We ran PBEsol on GaZn3Mn4Si4 (Amm2, No. 38) (on the lattice of Mn4Zn3GaGe4) (remark: without LO-TO splitting) and found that its highest Γ-point phonon frequency is 345 cm^-1.